Simulation summary

Nb2CrFe (space group P4/mmm)
functional: DFT (r2SCAN)
μ0M: 0.24 T
spin polarization ratio at the Fermi level: 14 %

tetragonal CsAgCdTe₂ (space group I4̄m2, no. 119)
functional: hybrid DFT (HSE06)
calculated band gap: 1.81 eV

trigonal Sc₂C(0001) deposited on hexagonal ZnO(0001)A
functional: r²SCAN+rVV10
remark: this method failed a lab check: work of separation
interfacial work of separation: 3.51 J m⁻²

monoclinic Hf₃ZrN (space group Cm, no. 8)
functional: DFT (LDA)
incompressibility: 143 GPa

AlPO4 (space group Ima2)
functional: DFT (r2SCAN)
average volume of aluminum atoms by Bader partitioning: 3.5 Å^3
average volume of phosphorus atoms by Bader partitioning: 2.6 Å^3
average volume of oxygen atoms by Bader partitioning: 18.7 Å^3

tetragonal NaTlO₂ (space group I4₁/amd, no. 141), (101) slab, 4.3-Å-thick slab
functional: DFT-PBEsol
surface ionization potential (IP): 4.80 eV

monoclinic V₂Pd₈Pt (space group C2/m, no. 12)
functional: DFT (r2SCAN)
total DOS at the Fermi energy calculated with SOC: 0.76 per eV per atom

cubic Ni(100)/tetragonal BaSrTi₂O₆(110) [perovskite (100)]
functional: r²SCAN+rVV10 with HSE06 band edges
remark: this method failed a lab check: a barrier's change between two metals on one substrate
n-type barrier height: 0.270 eV
p-type barrier height: 3.04 eV

hexagonal Nb₄GaSnC₂ (space group P6̄m2, no. 187)
functional: DFT (r2SCAN)
resistivity temperature coefficient α at 300 K: 0.40 % per K
77 K resistivity: 3.4 μΩ cm
resistivity of a 8 nm nanowire along the most favorable of the three axes at 300 K: 28 μΩ cm
current-weighted electron mean free path at 300 K: 5.1 nm
Drude momentum relaxation time at 300 K: 7.9 fs
Wiedemann–Franz electronic thermal conductivity at 300 K: 28 W/m-K

cubic BaCo₄Sb₁₂ (space group Im3̄, no. 204)
functional: DFT (r2SCAN)
magnetization M: 0.12 Bohr magnetons per atom

CaB3O3(OH)5·H2O (space group P-1)
functional: r²SCAN+rVV10
principal EFG component Vzz at the Ca site: -1.02 ×10²¹ V/m²
(Vxx − Vyy)/Vzz at the Ca site: 0.49
magnitude of e²qQ/h at the Ca site: 1.01 MHz
max. NQR freq. (Ca): 0.211 MHz

La2Hf2O5Se2 (space group I4/mmm)
functional: DFT (r2SCAN)
volume per atom: 18.6 A^3/atom

cubic ScTiRe₄ (space group F4̄3m, no. 216), in the unit cell of ScTiMn₄
functional: DFT (r2SCAN)
lowest q = 0 optical phonon frequency ν_opt (minus sign if imaginary): 115.0 cm^-1

cubic Co₂MnAl(110) deposited on tetragonal NbP(001)
functional: r²SCAN+rVV10
minimum interfacial distance: 2.39 angstrom

CVMo (space group P-3m1), 2 + 2 superlattice
functional: DFT-PBEsol
electronic density of states near the Fermi level (within about 0.4 eV): 0.517 states/eV per atom

RbNbO3 (space group P4mm)
functional: DFT (r2SCAN)
elastic stiffness C11: 172 GPa
elastic stiffness C12: 110 GPa
elastic stiffness C13: 50.2 GPa
elastic stiffness C33: 37.4 GPa
elastic stiffness C44: 34.9 GPa
elastic stiffness C66: 73.1 GPa